DFT results

## sulvanite-type copper vanadium selenide, antisite Cu on the vanadium sublattice
DFT-HSE06 results
remark: further charges may be stable
charge-state transition level (0/-1) referenced to the VBM: 0.41 eV
charge-state transition level (0/-1) under the CBM: 1.33 eV
charge-state transition level (-1/-2) referenced to the VBM: 1.30 eV
charge-state transition level (-1/-2) under the CBM: 0.43 eV

## CuMgVO4 in Cmcm, No. 63, antisite Mg on the vanadium sublattice
DFT-HSE06 results
charge-state transition level (-2/-3) referenced to the VBM: 2.59 eV
charge-state transition level (-2/-3) under the CBM: 0.05 eV

## Ta9VO25 in I-4, No. 82, O-site Cl, at (x, y, z) = (0.06, 0.43, 0.49), Wyckoff 8g
DFT-HSE06 results
charge-state transition level (+1/0) referenced to the VBM: 2.55 eV
charge-state transition level (+1/0) under the CBM: 1.49 eV
charge-state transition level (0/-1) referenced to the VBM: 4.00 eV
charge-state transition level (0/-1) under the CBM: 0.05 eV

## BN in F-43m, B on N's site
DFT-HSE06 results
charge-state transition level (+2/+1) referenced to the VBM: 0.35 eV
charge-state transition level (+2/+1) under the CBM: 5.45 eV
charge-state transition level (+1/0) referenced to the VBM: 1.39 eV
charge-state transition level (+1/0) under the CBM: 4.40 eV
charge-state transition level (0/-1) referenced to the VBM: 2.61 eV
charge-state transition level (0/-1) under the CBM: 3.19 eV